DFT results

r2SCAN predicts that Mg13Ga16 (I-43m) has a states at the Fermi level of 0.38 per eV per atom.
r2SCAN gives orthorhombic La3Au4Al4 (Immm, No. 71) a states at the Fermi level of 0.64 per eV per atom.
r2SCAN gives monoclinic La5Cu2 (C2/c, No. 15) a states at the Fermi level of 1.03 per eV per atom.
r2SCAN+rVV10 predicts that monoclinic Na2Mn2USe6 (C2/m, No. 12) has a states at the Fermi level of 0.18 per eV per atom.
r2SCAN+rVV10 predicts that orthorhombic Fr2Cu2Cl5 (Imma, No. 74) has a states at the Fermi level of 0.26 per eV per atom.
r2SCAN predicts that monoclinic Au5Bi2 (C2/m, No. 12) has a states at the Fermi level of 0.33 per eV per atom.
r2SCAN predicts that trigonal TiTa3Al2C2 (P3m1, No. 156) has a states at the Fermi level of 0.34 per eV per atom.
r2SCAN gives tetragonal Y2InGa (P4/mmm, No. 123) a states at the Fermi level of 0.49 per eV per atom.
r2SCAN+rVV10 gives tetragonal Sc2SnTe (I41/amd, No. 141) a states at the Fermi level of 0.18 per eV per atom.
r2SCAN gives monoclinic Ag2Au2Zn (C2/c, No. 15) a states at the Fermi level of 0.27 per eV per atom.
r2SCAN predicts that CaLaRh2In4 (Amm2) has a states at the Fermi level of 0.40 per eV per atom.
r2SCAN predicts that orthorhombic Hf2RhPt5 (Pbam, No. 55) has a states at the Fermi level of 0.44 per eV per atom.
r2SCAN gives Sr5Rh2Bi (I4/mcm) a states at the Fermi level of 0.49 per eV per atom.
r2SCAN gives orthorhombic CaPdAl4 (Cmcm, No. 63) a states at the Fermi level of 0.30 per eV per atom.
r2SCAN predicts that orthorhombic Fe2CoB2 (Immm, No. 71) has a states at the Fermi level of 0.68 per eV per atom.
r2SCAN predicts that orthorhombic Ca3Pd2Cu (Pnma, No. 62) has a states at the Fermi level of 0.49 per eV per atom.
r2SCAN gives tetragonal ZrSiSb (P4/nmm, No. 129) a states at the Fermi level of 0.33 per eV per atom.
r2SCAN gives Pt5Cu2 (C2/c) a states at the Fermi level of 0.91 per eV per atom.
r2SCAN gives orthorhombic Y3ScZn (Cmcm, No. 63) a states at the Fermi level of 0.96 per eV per atom.
r2SCAN gives hexagonal WMoMn2P4 (P-6m2, No. 187) a states at the Fermi level of 0.43 per eV per atom.
r2SCAN predicts that tetragonal BaCoSn3 (I4mm, No. 107) has a states at the Fermi level of 0.43 per eV per atom.
r2SCAN gives orthorhombic Co3Pt13 (Amm2, No. 38) a states at the Fermi level of 0.97 per eV per atom.
r2SCAN gives monoclinic CaCu (P21/m, No. 11) a states at the Fermi level of 0.48 per eV per atom.
r2SCAN+rVV10 gives cubic Na3Sn4Cl12 (Im-3, No. 204) a states at the Fermi level of 0.16 per eV per atom.